Computed values

tetragonal Ni5CdP in P4/mmm by LDA => V/N 11.7 Å³/atom
monoclinic RuV2O5 in P2/c by r²SCAN+U => V/N 10.4 Å³/atom
tetragonal Ca3Ag2Ga in P4/mmm by AM05 => V/N 23.9 Å³/atom
tetragonal MnPd6Zn in P4/mmm by r2SCAN => V/N 14.7 Å³/atom
triclinic ordered Sn1.5Ge1.5Cl8 in P1, +4.5% uniaxial deformation along [100] by r²SCAN+rVV10 => V/N 26.8 Å³/atom
ZrVW in Imma, +2.4% uniaxial strain along [001] by r2SCAN => V/N 17.6 Å³/atom
tetragonal ordered Sn0.75Ge0.25 in P-4m2 by HSE06 => V/N 31.9 Å³/atom
monoclinic Al2Se5 in C2/m, -3% uniaxial deformation along [010] by SCAN+rVV10 => V/N 24.6 Å³/atom